GGA-PBEsol run on GeSnO4 (Cmmm) finished: volume of the unit cell = 129.5 Å³, number of formula units Z = 2, volume per atom = 10.80 Å³
GGA-PBEsol run on MnGa₂Se₄ (I4̄2m, #121) finished: unit-cell volume (Z = 2) = 334.2 Å³
GFN1-xTB (tight binding) run on In2PAs (R3m) finished: cell volume (hexagonal axes, 12 atoms) = 326.9 Å³, volume per atom = 27.24 Å³
rev-vdW-DF2 run on CuReS₂Se₂ (P3m1, #156) finished: cell volume (Z = 1) = 108.6 Å³
rigid-ion Morse (force field) run on CoNiTi₂O₆ (R3, #146) (remark: not the ground state) finished: unit-cell volume (hexagonal axes) = 314.8 Å³, number of atoms in the cell = 30
B3LYP run on Na₃Ag₂AuC₆ (C2/m, #12) finished: unit cell volume (24 atoms) = 470.6 Å³
CHGNet 0.3.0 (machine-learned potential) run on K₂CoPtF₆ (P4/mmm, #123) finished: unit cell volume = 152.7 Å³, number of atoms in the cell = 10
MACE-MPA-0 (machine-learned potential) run on La₂VAlO₆ (P4/mmm, #123) finished: unit cell volume = 117.2 Å³, number of formula units Z = 1
r²SCAN run on SrC₄O₄ (I4/mcm, #140) finished: cell volume V = 446.4 Å³, number of atoms in the cell = 36, volume per atom = 12.40 Å³
r²SCAN run on Sc5Al3C4 (P4/mbm) finished: cell volume V = 349.9 Å³, number of formula units Z = 2
GGA-PBEsol run on Ga₃Al₂As₃Sb₂ (R3m, #160) finished: unit cell volume (hexagonal axes) = 756.3 Å³, number of formula units Z = 3, volume per atom = 25.21 Å³
WC run on Au (Fm3̄m, #225) finished: unit-cell volume (4 atoms) = 69.63 Å³
rev-vdW-DF2 run on PtReSe2Te2 (Pm) finished: volume of the unit cell = 138.2 Å³, number of formula units Z = 1
LDA run on MnSe (P6₃/mmc, #194) (remark: not the ground state) finished: unit cell volume (4 atoms) = 61.60 Å³, volume per atom = 15.40 Å³
r²SCAN run on CrNi14Sb (P4/mmm) finished: volume of the unit cell = 179.5 Å³, number of formula units Z = 1, volume per atom = 11.22 Å³
MACE-MPA-0 (machine-learned potential) run on RbLiCdO₂ (C2/m, #12) finished: unit-cell volume = 343.1 Å³, number of formula units Z = 4